First-principles data

formula  space group  system  method  result
La₅O₂NS₄  C2/m, #12  zirconium replacing lanthanum, site 4i at 0.08 0 0.59, in the growth that favours it most  r2SCAN with HSE06 band edges  formation energy in the +1 charge state with the Fermi level at the valence band maximum -0.94 eV
wurtzite CdO  P6₃mc, #186  -  r2SCAN  single-axis rms displacement u_rms (Cd, 298 K) 0.121 Å; single-axis rms displacement u_rms (O, 298 K) 0.120 Å
CaMgGe  P-62m  -  HSE06 + spin-orbit coupling  intrinsic σ/τ at 300 K 0.0058 ×10¹⁸ per Ω m s; intrinsic σ/τ at 600 K 0.18 ×10¹⁸ per Ω m s; intrinsic σ/τ at 900 K 0.85 ×10¹⁸ per Ω m s
PtAu₂Zn  P4mm, #99  -  PBEsol  DOS within ~0.4 eV of E_F 0.305 states/eV per atom
NaIn₄I₅  R3̄m, #166  -  PBE0  calculated band gap E_g 2.6 eV
Cr₂Ir  Cmcm, #63  +3.38% shear strain between [100] and [010]  WC  calculated band gap E_g 0.0 eV
alpha-LaSc₃(BO₃)₄  -  at 600 K  r2SCAN  κ_L ∥ a (within one 100 nm grain) 1.8 W m-1 K-1; intragranular κ_lat along the b axis (grain size 100 nm) 2.2 W m-1 K-1; κ_L ∥ c (within one 100 nm grain) 1.6 W m-1 K-1
Ag4MnSb2S6  P21/c  121Sb Mössbauer spectrum  r2SCAN  Sb isomer shift relative to InSb -4.20 mm/s; eQV_zz(Sb) 10.70 mm/s; antimony electric field gradient (V_zz) -24.4 ×10²¹ V/m²; asymmetry parameter of the electric field gradient at Sb 0.18